Computed values

* Au3AgZn2 in P4/mmm, no. 123: HSE (remark: doubtful: it relaxed to a cell whose proportions differ from the given one's by over 8%) cell volume (Z = 1) 98.88 Å³
* MgO4 in P2/m, no. 10: GGA-PBEsol cell volume (Z = 1) 57.56 Å³, volume per atom 11.51 Å³
* Hf2Ni2Ga in P4/mbm: r²SCAN unit cell volume 156.5 Å³, number of atoms in the cell 10
* CoTaC2 in Pnma, no. 62: GGA-PBE conventional cell volume 159.8 Å³, number of formula units Z 4
* Sr2SH2 in P-3m1, no. 164: SG4 volume of the unit cell (5 atoms) 102.5 Å³
* YCo3B2 in P6/mmm, no. 191: GGA-PBE conventional cell volume 65.34 Å³, number of formula units Z 1
* YNiHgSi2 in I-4m2, no. 119: SCAN unit-cell volume (Z = 2) 169.8 Å³, volume per atom 16.98 Å³
* GaSeI in Pca21: r²SCAN+rVV10 unit-cell volume 383.3 Å³, number of formula units Z 4
* Nb2Ni12P7 in P-6: r²SCAN unit cell volume 240.0 Å³, number of formula units Z 1
* Hf3WC4 in P4/mmm: r²SCAN unit cell volume 94.80 Å³, number of atoms in the cell 8, volume per atom 11.85 Å³
* ordered Hf0.5Ti0.5N in P-6m2, no. 187: PET-OMAD-S (machine-learned potential) unit cell volume (4 atoms) 41.37 Å³
* SnGe2O6 in C222: LDA unit cell volume 322.7 Å³, number of formula units Z 2